{"formula": "CaMg2Al6C6", "sg": "P-31m", "xc": "DFT (r2SCAN)", "unit cell volume (15 atoms) [Å³]": 179.6}
{"formula": "Hf3Mo2WC3N3", "sg": "P31m", "xc": "MACE-MPA-0 (machine-learned potential)", "unit cell volume [Å³]": 135.8, "number of formula units Z": 1}
{"formula": "SnZnO2", "sg": "P4mm", "xc": "DFT-LDA", "cell volume V (4 atoms) [Å³]": 62.62}
{"formula": "MgPd2Zn3", "sg": "P6/mmm", "xc": "hybrid DFT (HSE06)", "cell volume V [Å³]": 98.19, "number of atoms in the cell": 6, "volume per atom [Å³]": 16.36}
{"formula": "BaMgAsH", "sg": "P3m1", "xc": "DFT (r2SCAN)", "conventional cell volume (4 atoms) [Å³]": 89.86}
{"formula": "Tl2Pb2Ge2O7", "sg": "P-3m1", "xc": "DFT (r2SCAN)", "volume of the conventional unit cell [Å³]": 237.1, "number of formula units Z": 1, "volume per atom [Å³]": 18.24}
{"formula": "YIn3N4", "sg": "R-3m", "xc": "MACE-MPA-0 (machine-learned potential)", "unit cell volume (hexagonal axes, Z = 6) [Å³]": 649.3}
{"formula": "Pd12Cu3Sn4", "sg": "I-43d", "xc": "DFT (r2SCAN)", "volume of the unit cell (Z = 4) [Å³]": 1192, "volume per atom [Å³]": 15.69}